Q: What does r²SCAN give for Cu9Au2Ge in #123?
A: The mean Bader basin volume (Cu) is 11.4 Å³, the mean Bader basin volume (Au) is 18.1 Å³ and the mean Bader basin volume (Ge) is 14.8 Å³.

Task: estimate the r²SCAN+rVV10 result for R-3m MgCN2(01-12) on P63mc ZnO(10-10).
Answer: work of separation 1.55 J/m², shortest distance across 2.07 Å and interface dipole -0.449 eV

Task: estimate the r²SCAN+rVV10 with HSE06 band edges result for tetragonal Pd4Se (100) deposited on cubic AlAs (110) (remark: this method failed a lab check: a barrier's change between two metals on one substrate).
Answer: electron barrier 1.02 eV and hole barrier 0.96 eV

Task: estimate the r²SCAN result for CsZnPdF5 in #74.
Answer: hole mass (along a) 0.47 m_e, hole mass (along c) 7.8 m_e and hole mass (along b) 12 m_e

Task: estimate the GFN1-xTB (tight binding) result for SnPbGe3Si3 in #6.
Answer: volume 26.3 Å³/atom

Task: estimate the r²SCAN+rVV10 result for C14H28Cu2O20 in #2.
Answer: other spins edge below the valence band top 0.11 eV and other spins edge above the conduction band bottom 1.24 eV

Q: What does r²SCAN give for Cd4SeS3 in Pmn21?
A: The bulk modulus is 58 GPa.

Q: What does r²SCAN give for Cs2NaFe(CN)6 in #14?
A: The field gradient Vzz (Cs) is -2.54 ×10²¹ V/m², the field gradient's asymmetry (Cs) is 0.88, the quadrupole coupling size (Cs) is 0.210 MHz, the highest NQR line (Cs) is 0.041 MHz, the field gradient Vzz (Na) is -0.22 ×10²¹ V/m² and the field gradient's asymmetry (Na) is 0.82.

In experiments on ScP3O9 (I-43d), the density is 2.53 g/cm³ (calculated from X-ray cell).
Q: What does r²SCAN give for ScP3O9 in #9?
A: The density is 2.70 g/cm³, the energy above competing phases is 8 meV/atom and the cohesive energy is 5.74 eV/atom.

Q: What does r²SCAN+rVV10 give for Cr2TaSe6 in C2/m?
A: The bulk modulus is 37 GPa.

Q: What does PBEsol give for FePb in #191?
A: The volume is 19.1 Å³/atom.

Task: estimate the MS-PBEl result for ordered Hf1.5Zr1.5O in #1.
Answer: density of states within about 0.4 eV of the Fermi level 0.495 states/eV per atom

Task: estimate the HSE06 result for Mg2InCr3S8 in R-3m.
Answer: electronic permittivity 6.29, refractive index 2.51, birefringence 0.097, reflectance below the gap 0.185 and electronic polarisability 42.1 Å³ per formula unit

Task: estimate the r²SCAN result for the interface between crystalline CuNb and amorphous HfSiO4, with 4.5 O/nm² at the interface (remark: a learned potential made the glass).
Answer: work function of the parted electrode 4.730 eV and unrelaxed work of separation 2.191 J/m²

Task: estimate the vdW-DF3-opt2 result for ordered PbSnSe0.5TeS0.5 in #6 (remark: doubtful: it includes the strain energy of another functional's geometry).
Answer: energy of formation -0.43 eV/atom

Task: estimate the r²SCAN result for Mg3AgAu4 in P4/mmm (remark: metallic, and in good metals electrons carry most of the heat).
Answer: bulk over shear modulus 4.28, longitudinal sound speed 3.36 km/s, transverse sound speed 1.42 km/s, mean sound speed 1.61 km/s, Debye temperature 184 K and minimum lattice thermal conductivity 0.51 W/(m K)

Experiment gives the interface of ZnTe with CdSe (zincblende) a conduction band offset of 1.22 eV (in size, film, type II alignment, x-ray photoelectron spectroscopy).
Q: What does r²SCAN+rVV10 with dielectric-dependent hybrid r²SCAN band edges give for F-43m CdSe(100) on F-43m ZnTe(100), fit 2 (remark: this method missed its lab check)?
A: The conduction offset (film less substrate) is -1.47 eV.

Task: estimate the r²SCAN+SOC result for p-type transport in CdIn2Se4 in #121.
Answer: highest power factor over relaxation time (300 K) 8.8 ×10¹⁰ W/(m K² s), highest power factor over relaxation time (600 K) 30 ×10¹⁰ W/(m K² s) and highest power factor over relaxation time (900 K) 53 ×10¹⁰ W/(m K² s)

Task: estimate the r²SCAN result for ordered Rb0.5Na0.5SmO2 in #194.
Answer: density 5.99 g/cm³ and energy above competing phases 18 meV/atom

Task: estimate the r²SCAN result for Eu2BiInO7 in #74.
Answer: electron density of states mass 4.6 m_e, effective density of conduction states at 300 K 2.5e+20 per cm³, distance to the next conduction band of its spin 0.07 eV, distance to the conduction bottom of the other spin 1.16 eV, hole mass 3.2 m_e and hole density of states mass 3.5 m_e

Q: What does BEEF-vdW, on RPBE's structures give for the Mn4FeGa (001) surface in #12 (remark: relaxed again to a c axis 8% shorter than its try's)?
A: The adsorption energy of H by BEEF-vdW is -0.30 eV, the adsorption energy of N by BEEF-vdW is -1.25 eV and the adsorption energy of H less that of N by BEEF-vdW is 0.95 eV.

Task: estimate the a dielectric-dependent hybrid+SOC result for NaSbO3/BiAlxGa1−xO3 (x = 0.75), coherently strained to (001)-oriented BiAl0.75Ga0.25O3.
Answer: hole barrier from the first layer into the second -1.875 eV, computed first layer's gap 4.002 eV and computed second layer's gap 3.081 eV

Task: estimate the r²SCAN+rVV10 result for ordered C2NSBr0.5Cl0.5 in #62.
Answer: electron mass (along a) 2.9 m_e, electron mass (along b) 7.2 m_e and electron mass (along c) 47 m_e

Q: What does r²SCAN give for Y10In3Te3 in P-62m?
A: The states at Fermi level with spin-orbit coupling is 0.45 per eV per atom.

Q: What does r²SCAN+rVV10 give for amorphous Ge13Se65Te22 (remark: a learned potential made the glass; its conductivities tend to be high)?
A: The Cahill-Pohl minimum thermal conductivity at 300 K is 0.23 W/(m K), the Cahill-Pohl minimum thermal conductivity at high temperature is 0.23 W/(m K), the longitudinal speed of sound is 2.03 km/s and the transverse speed of sound is 1.08 km/s.

Task: estimate the r²SCAN result for Ba2PdTeO6 in #12.
Answer: mean Bader basin volume (Ba) 23.0 Å³, mean Bader basin volume (Pd) 14.4 Å³, mean Bader basin volume (Te) 8.5 Å³ and mean Bader basin volume (O) 13.4 Å³

Task: estimate the r²SCAN+rVV10 result for Rb3Pb2CeS6 in #12.
Answer: states at the Fermi level per eV per atom of its element (Pb 6s) 0.61, states at the Fermi level per eV per atom of its element (Pb 6p) 0.017, states at the Fermi level per eV per atom of its element (Ce 5d) 0.20, states at the Fermi level per eV per atom of its element (Ce 4f) 0.81 and states at the Fermi level per eV per atom of its element (S 3p) 0.69

Q: What does r²SCAN give for Cd2CoSn in #194?
A: The elastic constant C33 is 138.5 GPa, the elastic constant C44 is 40.46 GPa, the Poisson's ratio (Hill average) is 0.317, the longitudinal speed of sound in a polycrystal is 4.062 km/s, the transverse speed of sound in a polycrystal is 2.105 km/s and the elastic Debye temperature is 264.1 K.

Task: estimate the HSE06 result for InNbO4 in P2/c.
Answer: energy of formation -2.33 eV/atom

Task: estimate the r²SCAN+U result for Mn3V2Si3O12 in #2.
Answer: mean Bader basin volume (Mn) 10.1 Å³, mean Bader basin volume (V) 7.7 Å³, mean Bader basin volume (Si) 2.8 Å³ and mean Bader basin volume (O) 12.8 Å³

Task: estimate the HSE06 result for HfZrPtSe6 in P3m1.
Answer: computed smallest direct gap 1.423 eV

Task: estimate the r²SCAN+rVV10 result for Cmcm YGe(001) on P42/n Nb3Si(100).
Answer: work of separation 2.73 J/m², shortest distance across 2.54 Å and contact potential -0.60 eV